Formula & Space group & Theory & Remark & Result \\
\hline
AuCAs & P2/m & r2SCAN+rVV10 & - & magnetic moment 0.00 μB per formula unit \\
Ga24WB7N32 & P1 & r2SCAN meta-GGA & the magnetic order is undecided & magnetic moment 1.00 μB per formula unit \\
HfZn3Ga2 & P4/mmm & r2SCAN meta-GGA & - & total spin moment 0.00 μB/formula unit \\
cerium(III) oxide & P-3m1 & HSE06 hybrid DFT & other calculations of this phase find no net moment & magnetic moment per formula unit 2.0 μB \\
Ba6SrTh(BO3)6 & R-3 & PBE0 & - & magnetic moment 0.00 μB/formula unit \\
SbCH2Cl3 & P21/m & r2SCAN+D4 & - & net magnetic moment 0.00 μB per formula unit \\
Ca3Mn2WO9 & P21/c & r2SCAN+U & - & total magnetic moment per formula unit 8.00 μB \\
AgHgVO4 & Fdd2 & r2SCAN meta-GGA & - & magnetic moment per formula unit 0.00 μB \\
Ca4Fe2Ti2O11 & Cc & r2SCAN meta-GGA & - & net magnetic moment 0.00 μB per formula unit \\
LaAl11 & I41/amd & r2SCAN meta-GGA & - & net moment 0.00 μB/formula unit \\
Pd3Se & Cmcm & r2SCAN meta-GGA & - & net magnetic moment 0.00 μB/formula unit \\
PtCo3 & Imm2 & MS-B86bl & - & net magnetic moment 5.81 μB per formula unit \\
V2In3O9 & P21 & PBE+U & another spin order may be lower & M_tot 0.99 μB per formula unit \\
LiSnSe2 & Cm & HSE06 hybrid DFT & - & magnetic moment 0.00 μB/formula unit \\
CrHgTe4 & P2/m & DFT (PBEsol) & - & magnetic moment 0.00 μB/formula unit \\
V3MoSe6Te2 & Pm & rev-vdW-DF2 & another spin order may be lower & magnetic moment 1.67 μB per formula unit \\
Bi2ZnO4 & P4/ncc & HSE06 hybrid DFT & - & net moment per formula unit 0.00 μB \\
AuTaWTe5 & P63mc & r2SCAN+rVV10 & - & net magnetic moment 0.00 μB/formula unit \\
LaRh5Si2 & I4/mmm & r2SCAN meta-GGA & - & total spin moment per formula unit 0.00 μB \\
strontium nitride chloride & R-3m & r2SCAN+rVV10 & - & net magnetic moment 0.00 μB/formula unit \\
cobalt(II) oxide & P63mc & r2SCAN+SOC & not the ground state & M_tot 2.99 μB per formula unit \\
K2Ag2SnSe4 & Ibam & r2SCAN meta-GGA & - & net magnetic moment 0.00 μB per formula unit \\
gamma-Fe2WO6 & - & r2SCAN+U & - & net magnetic moment 0.00 μB per formula unit \\
Bi2CdS4 & Fd-3m & r2SCAN+rVV10 & - & total magnetic moment 0.00 μB/formula unit \\